CaLaPt2Ni6B2 [P6/mmm] by TPSS => density of states within about 0.4 eV of the Fermi level 0.458 states/eV per atom
TaCoNi2 [Pmmn] by r2SCAN => electrons per atom (filled shells, Ta 5d) 4.2, band centre from the Fermi level (filled shells, Ta 5d) -3.22 eV, electrons per atom (filled shells, Co 3d) 7.8, band centre from the Fermi level (filled shells, Co 3d) -2.40 eV, electrons per atom (filled shells, Ni 3d) 8.8, band centre from the Fermi level (filled shells, Ni 3d) -2.39 eV
TaVPt6 [P4/mmm] by r2SCAN => mean Bader basin volume (Ta) 11.6 Å³, mean Bader basin volume (V) 9.6 Å³, mean Bader basin volume (Pt) 16.9 Å³
Ac3SbN2 [Cmcm] by r²SCAN+rVV10 => quadrupole coupling size (N) 0.448 MHz, highest NQR line (N) 0.368 MHz
Ag2AlSnTe4 [I-4] by r²SCAN+rVV10 => resistivity times mean free path along worst axis 80.6 ×10⁻¹⁶ Ω m², spin polarisation of current -2 %
Ba6AgS5 [P-3m1], (0001) surface by PBEsol => surface energy 0.59 J/m2
ZrW15C16 [Fmm2], dilute Zr solute by r2SCAN => heat of solution of the dopant 0.72 eV, heat of solution of the dopant at saturation 2.72 eV, change of volume by one atom of the dopant 4.9 Å³, binding energy of the dopant with a vacancy 0.79 eV
CsKNpS3 [C2/c] by r²SCAN+rVV10 => site moments (Np) 2.86 μB